{"formula": "tetragonal NaAgGa2O4", "sg": "I-4", "xc": "r2SCAN", "E_form [eV atom⁻¹]": -1.69}
{"formula": "monoclinic La2PtSi", "sg": "P21/m", "xc": "r2SCAN", "volume-normalized absorption cross section of a small nanosphere in water (400–700 nm) [μm²/μm³]": 18, "volume-normalized absorption cross section of a small nanosphere in water (700–1350 nm) [μm²/μm³]": 6.5}
{"formula": "trigonal BaY6Si3B6O24F2", "sg": "P3m1", "xc": "r2SCAN", "max. EO coefficient rij [pm/V]": 3.88, "maximum n³r [pm/V]": 21.2, "maximum electro-optic figure of merit n³r/ε (ε along the field) [pm/V]": 2.17}
{"formula": "tetragonal Zr4NbC5", "sg": "I4/mmm", "xc": "r2SCAN", "CIE L*": 72, "a* coordinate in CIELAB color space": -1, "b* value": 4, "chroma C*": 4}
{"formula": "(111)-oriented cubic Au2HfIn surface", "sg": "Fm-3m", "case": "outermost layer half a layer of In, subsurface Au", "xc": "r2SCAN", "workfunction [eV]": 4.66}
{"formula": "ScTiSn", "sg": "P4/nmm", "xc": "r2SCAN", "Sc 3d electron count per atom (filled states)": 1.8, "Sc 3d-band center vs. EF (occupied states) [eV]": -1.63, "Ti 3d electron count per atom (filled states)": 2.9, "Ti 3d-band center vs. EF (occupied states) [eV]": -1.43, "Sn 5s electron count per atom (filled states)": 1.4, "Sn 5s-band center vs. EF (occupied states) [eV]": -7.93}
{"formula": "monoclinic La2Zn2N3", "sg": "C2/m", "xc": "r2SCAN", "bulk modulus B0 [GPa]": 128}
{"formula": "cubic MnNiZn6", "sg": "Fm-3m", "xc": "PBEsol+DMFT", "remark": "not the ground state", "largest lasting magnetic moment of any d shell in the paramagnetic regime [μB]": 2.270, "max. d-shell μ_inst [μB]": 2.741}
{"formula": "monoclinic Na2ZrSe3", "sg": "C2/m", "xc": "r2SCAN", "isochoric specific heat capacity (298 K) [J g⁻¹ K⁻¹]": 0.383}
{"formula": "GaN(0001) contacted by Pd2Si", "xc": "r²SCAN with HSE06 band edges", "remark": "this method failed its lab check", "barrier height ΦBn [eV]": 1.47, "barrier height ΦBp [eV]": 1.68}
{"formula": "trigonal Li2Nb2SeS3", "sg": "P3m1", "xc": "r2SCAN", "density of states effective mass for electrons [mₑ]": 2.0, "effective conduction band density of states (300 K) [cm⁻³]": 7.2e+19, "splitting between the lowest and second-lowest conduction bands [eV]": 0.45, "mh* [mₑ]": 0.61, "valence band DOS mass [mₑ]": 0.60, "effective DOS Nv (T = 300 K) [cm⁻³]": 1.2e+19}
{"formula": "KClO4", "sg": "Pnma", "case": "holes", "xc": "HSE06 with spin–orbit coupling", "remark": "The holes are so heavy that they may hop rather than move in bands, which the calculation assumes", "S (300 K, doping 1e+18 cm⁻³) [μV K⁻¹]": 797, "S (300 K, doping 1e+19 cm⁻³) [μV K⁻¹]": 599, "S (300 K, doping 1e+20 cm⁻³) [μV K⁻¹]": 401, "S (300 K, doping 1e+21 cm⁻³) [μV K⁻¹]": 209}
{"formula": "tetragonal Rb2LiIrCl6", "sg": "I4/m", "xc": "LDA", "remark": "without LO-TO splitting", "highest Γ-point phonon frequency [cm-1]": 354}
{"formula": "trigonal SrCa2P2", "sg": "P-3m1", "xc": "SevenNet-l3i5 (machine-learned potential)", "average volume per atom [A^3/atom]": 28.8}
{"formula": "monoclinic Na3Ca2RuO6", "sg": "C2/m", "xc": "r2SCAN", "density of states effective mass for electrons [mₑ]": 13, "effective conduction band density of states (300 K) [cm⁻³]": 1.2e+21, "ΔE to next CB (same spin) [eV]": 0.00, "mh* [mₑ]": 6.1, "valence band DOS mass [mₑ]": 6.0, "effective DOS Nv (T = 300 K) [cm⁻³]": 3.7e+20}
{"formula": "KAlBr4", "sg": "Pnna", "xc": "r²SCAN+rVV10", "mean on-site force constant Φii of K [N/m]": 26, "mean on-site force constant Φii of Al [N/m]": 211, "mean on-site force constant Φii of Br [N/m]": 75}
{"formula": "trigonal RbBiOsO6", "sg": "P312", "xc": "r²SCAN shifted to the HSE06 gap", "direct absorption edge (α = 10 μm⁻¹) [eV]": 1.37, "optical absorption coefficient for vertical transitions at a wavelength of 589 nm [per μm]": 53, "photovoltaic efficiency limit of a 0.5 μm film from direct optical transitions [%]": 28.7}
{"formula": "Cd2Mg3Se5", "sg": "I-4m2", "xc": "r2SCAN", "E_form [eV atom⁻¹]": -1.18}
{"formula": "Al8As3N5", "sg": "I-4m2", "xc": "HSE06", "calculated bandgap [eV]": 0.00}
{"formula": "CdSiN2", "sg": "Pna21", "xc": "HSE06", "lattice thermal conductivity along the most conductive direction at 300 K from the Boltzmann transport equation with HSE06 [W/(m K)]": 30.16}
{"formula": "CaFeBN", "sg": "P4/nmm", "xc": "r2SCAN", "plasma energy [eV]": 2.63, "Fermi-surface rms average of vF [×10⁵ m/s]": 3.41, "ρ·λ [×10⁻¹⁶ Ω m²]": 25.8, "minimum plasma frequency [eV]": 2.22, "largest principal value of ωp [eV]": 2.81, "ρλ along the most favorable axis [×10⁻¹⁶ Ω m²]": 22.0}
{"formula": "rhombohedral Mg3SnBr8", "sg": "R-3m", "xc": "HSE06", "calculated bandgap [eV]": 3.51}
{"formula": "trigonal ZnMnTeO6", "sg": "P312", "case": "neutral O vacancy defect", "xc": "r2SCAN", "change in net spin moment caused by a single vacancy [μB]": 0.00}
{"formula": "(112)-oriented tetragonal KPdPS4 surface", "sg": "P42/mnm", "case": "outermost layer S, subsurface half a layer of P and 2 S, from the bulk band edges", "xc": "HSE06", "CBM depth below vacuum [eV]": 3.66}